DFT results

We ran DFT-r2SCAN on Ag₃Bi₄O₁₂ in R-3, rhombohedral and found that its net moment per formula unit is 1.08 μB.